We ran HSE on an O self-interstitial in Rh2O3(II)-type In2O3 and found that its (2+/0) defect level above the top of the valence band is 0.83 eV and its (2+/0) defect level below the bottom of the conduction band is 1.64 eV.

We ran r2SCAN+rVV10 with HSE06 band edges on a La atom occupying a Sr lattice site in SrSeO3 [P2_1/c] and found that its (+/−) defect level above the top of the valence band is 3.64 eV, its (+/−) defect level below the bottom of the conduction band is 2.24 eV, its (−/3−) defect level above the top of the valence band is 4.08 eV and its (−/3−) defect level below the bottom of the conduction band is 1.80 eV.

We ran r2SCAN with HSE06 band edges on a Li atom occupying a Zn lattice site in Zn2GeSiP4 [I-4] (Wyckoff position 2c at (0, 0.5, 0.25)) and found that its acceptor ionization energy (0/−) is 0.04 eV and its (0/−) defect level below the bottom of the conduction band is 1.85 eV.

We ran r2SCAN with HSE06 band edges on Li on Sr's site in SrSnV2O8 [C2/c] (remark: further charges may be stable) and found that its acceptor ionization energy (0/−) is 1.23 eV and its (0/−) defect level below the bottom of the conduction band is 3.63 eV.

When a C–F defect pair (C_{i}–F_{i}) in 4H-SiC is calculated with r²SCAN (remark: the host may rearrange around C_i–F_i(0)), the acceptor ionization energy (0/−) is 1.93 eV.

When interstitial Sr in Sr3AlAs3 [Cmce] is calculated with HSE (remark: further charges may be stable), the (2+/+) defect level above the top of the valence band is 1.46 eV, the (2+/+) defect level below the bottom of the conduction band is 0.12 eV, the (+/0) defect level above the top of the valence band is 1.55 eV and the donor ionization energy (+/0) is 0.03 eV.

We ran HSE on Zn on Ag's site in AgZnVO4 [I-4] (remark: further charges may be stable) and found that its (+/0) defect level above the top of the valence band is 3.04 eV and its donor ionization energy (+/0) is 0.72 eV.

We ran r2SCAN with HSE06 band edges on a Be atom occupying a B lattice site in AlCu2BSe4 [I-4] and found that its acceptor ionization energy (0/−) is 0.10 eV and its (0/−) defect level below the bottom of the conduction band is 2.54 eV.

When Y on the Cs site in Cs3YP2O8 [P2_1] (2a position with (x, y, z) = (0.33, 0.6, 0.96)) is calculated with r2SCAN with HSE06 band edges (remark: further charges may be stable), the (2+/+) defect level above the top of the valence band is 4.85 eV, the (2+/+) defect level below the bottom of the conduction band is 1.40 eV, the (+/0) defect level above the top of the valence band is 5.37 eV and the donor ionization energy (+/0) is 0.89 eV.

When a Cl atom occupying an O lattice site in NbCuO3 [P2_1/c] (4e (0.25, 0.62, 0.01)) is calculated with HSE (remark: further charges may be stable), the (+/0) defect level above the top of the valence band is 1.82 eV and the donor ionization energy (+/0) is 0.00 eV.

We ran r2SCAN with HSE06 band edges on S vacancy in ZnAl2S4 [Fd-3m] (remark: further charges may be stable) and found that its (2+/0) defect level above the top of the valence band is 2.16 eV and its (2+/0) defect level below the bottom of the conduction band is 1.27 eV.

We ran HSE on an Y atom occupying a Ba lattice site in rock-salt BaO [Fm-3m] and found that its (+/0) defect level above the top of the valence band is 3.32 eV and its donor ionization energy (+/0) is 0.00 eV.